* Nb3Au2 on InGaAs2(001): r²SCAN interfacial energy γ 0.36 J m⁻²